{"compound": "ScCoNiP2", "space_group": "I-4m2", "method": "r2SCAN", "imaginary part of the interband dielectric function at 3 eV": 12, "imaginary part of the interband dielectric function at 5 eV": 9.2}
{"compound": "ordered Zr0.8Ti0.2Rh", "space_group": "P4/mmm", "method": "r2SCAN", "imaginary part of the interband dielectric function at 0.5 eV": 76, "imaginary part of the interband dielectric function at 0.75 eV": 37, "imaginary part of the interband dielectric function at 1 eV": 26, "imaginary part of the interband dielectric function at 1.25 eV": 23, "imaginary part of the interband dielectric function at 1.5 eV": 18, "imaginary part of the interband dielectric function at 2 eV": 14}
{"compound": "La3Pd2In3", "space_group": "C2/m", "method": "r2SCAN", "imaginary part of the interband dielectric function at 3 eV": 9.2, "imaginary part of the interband dielectric function at 5 eV": 7.3}
{"compound": "Mg8Zn2In", "space_group": "C2/m", "method": "r2SCAN", "imaginary part of the interband dielectric function at 0.5 eV": 149, "imaginary part of the interband dielectric function at 0.75 eV": 86, "imaginary part of the interband dielectric function at 1 eV": 58, "imaginary part of the interband dielectric function at 1.25 eV": 46, "imaginary part of the interband dielectric function at 1.5 eV": 38, "imaginary part of the interband dielectric function at 2 eV": 18}
{"compound": "BaSn2As2", "space_group": "R-3m", "method": "r2SCAN+rVV10", "imaginary part of the interband dielectric function at 0.5 eV": 2.5, "imaginary part of the interband dielectric function at 0.75 eV": 4.9, "imaginary part of the interband dielectric function at 1 eV": 7.5, "imaginary part of the interband dielectric function at 1.25 eV": 13, "imaginary part of the interband dielectric function at 1.5 eV": 15, "imaginary part of the interband dielectric function at 2 eV": 15}
{"compound": "tungsten diarsenide", "space_group": "C2/m", "method": "r2SCAN", "imaginary part of the interband dielectric function at 0.5 eV": 41, "imaginary part of the interband dielectric function at 0.75 eV": 22, "imaginary part of the interband dielectric function at 1 eV": 21, "imaginary part of the interband dielectric function at 1.25 eV": 16, "imaginary part of the interband dielectric function at 1.5 eV": 11, "imaginary part of the interband dielectric function at 2 eV": 16}
{"compound": "Sc5AuZn4", "space_group": "P4/mmm", "method": "r2SCAN", "imaginary part of the interband dielectric function at 0.5 eV": 35, "imaginary part of the interband dielectric function at 0.75 eV": 19, "imaginary part of the interband dielectric function at 1 eV": 12, "imaginary part of the interband dielectric function at 1.25 eV": 15, "imaginary part of the interband dielectric function at 1.5 eV": 20, "imaginary part of the interband dielectric function at 2 eV": 14}
{"compound": "KInH", "space_group": "R-3m", "method": "r2SCAN+rVV10", "imaginary part of the interband dielectric function at 3 eV": 5.9, "imaginary part of the interband dielectric function at 5 eV": 7.0}
{"compound": "Sr2Ag4Sn3Bi", "space_group": "P-4m2", "method": "r2SCAN", "imaginary part of the interband dielectric function at 3 eV": 12, "imaginary part of the interband dielectric function at 5 eV": 5.4}
{"compound": "Gd2Cu2Tl", "space_group": "Cmmm", "method": "r2SCAN", "imaginary part of the interband dielectric function at 0.5 eV": 54, "imaginary part of the interband dielectric function at 0.75 eV": 38, "imaginary part of the interband dielectric function at 1 eV": 29, "imaginary part of the interband dielectric function at 1.25 eV": 22, "imaginary part of the interband dielectric function at 1.5 eV": 15, "imaginary part of the interband dielectric function at 2 eV": 14}
{"compound": "Nb2Co2Pd", "space_group": "P4/mbm", "method": "r2SCAN", "imaginary part of the interband dielectric function at 0.5 eV": 59, "imaginary part of the interband dielectric function at 0.75 eV": 55, "imaginary part of the interband dielectric function at 1 eV": 43, "imaginary part of the interband dielectric function at 1.25 eV": 35, "imaginary part of the interband dielectric function at 1.5 eV": 30, "imaginary part of the interband dielectric function at 2 eV": 28}
{"compound": "La2NiPd", "space_group": "Amm2", "method": "r2SCAN", "imaginary part of the interband dielectric function at 3 eV": 12, "imaginary part of the interband dielectric function at 5 eV": 6.7}
{"compound": "YCu2Al", "space_group": "R-3m", "method": "r2SCAN", "imaginary part of the interband dielectric function at 3 eV": 5.9, "imaginary part of the interband dielectric function at 5 eV": 8.3}
{"compound": "Sr2AgAuBi2", "space_group": "P-6m2", "method": "r2SCAN+rVV10", "imaginary part of the interband dielectric function at 0.5 eV": 6.4, "imaginary part of the interband dielectric function at 0.75 eV": 10, "imaginary part of the interband dielectric function at 1 eV": 9.8, "imaginary part of the interband dielectric function at 1.25 eV": 7.7, "imaginary part of the interband dielectric function at 1.5 eV": 7.2, "imaginary part of the interband dielectric function at 2 eV": 27}
{"compound": "SrGaN", "space_group": "P4/nmm", "method": "r2SCAN", "imaginary part of the interband dielectric function at 3 eV": 5.0, "imaginary part of the interband dielectric function at 5 eV": 7.2}
{"compound": "CoTeSe", "space_group": "P3m1", "method": "r2SCAN+rVV10", "imaginary part of the interband dielectric function at 0.5 eV": 27, "imaginary part of the interband dielectric function at 0.75 eV": 25, "imaginary part of the interband dielectric function at 1 eV": 33, "imaginary part of the interband dielectric function at 1.25 eV": 21, "imaginary part of the interband dielectric function at 1.5 eV": 15, "imaginary part of the interband dielectric function at 2 eV": 20}